Ta2O3F3 (space group R-3m, rhombohedral), element: Ta
functional: r²SCAN
average Ta 4f7/2 screening shift: -0.32 eV